DFT results

AgFeS2 in I-42d was studied in r²SCAN, where its bulk elastic modulus equals 66 GPa.

Within r²SCAN, Y2GeAs in Cmcm is found to have a bulk elastic modulus of 81 GPa.

Sc3AuGa3 in Imm2 was studied in r²SCAN, where its bulk elastic modulus equals 90 GPa.

Within r²SCAN+U, Fe2Mo2O7(SeO3)2·H2O in C2/c is found to have a bulk elastic modulus of 49 GPa.

Mg5S3Se2 in I-4m2 was studied in PET-OMat-S (machine-learned potential), where its bulk elastic modulus equals 50 GPa.

Within r²SCAN, Nb3VC2As2 in P3m1 is found to have a bulk elastic modulus of 214 GPa.

MgNi6As4 in P-6m2 was studied in r²SCAN, where its bulk elastic modulus equals 152 GPa.

Within r²SCAN, Mg6Cu16Si7 in Fm-3m is found to have a bulk elastic modulus of 123 GPa.